tetragonal Rh2Pt5Ni [I4/mmm] | MACE-MPA-0 (machine-learned potential) | volume of the unit cell (16 atoms) 237.0 Å³